DFT results

Compound, Space group, System, Functional, Result
Ba4MnGa2S6F4, Cmce, "(201) facet, outermost layer S, subsurface Ba, from the bulk band edges", r²SCAN, surface electron affinity 1.81 eV
La4NiCu3, Pm, -, r²SCAN, interband ε2 (3 eV) 10; interband ε2 (5 eV) 5.3